## V5Mo3 [P4/mmm]
r²SCAN results
resistivity times mean free path along worst axis: 9.01 ×10⁻¹⁶ Ω m²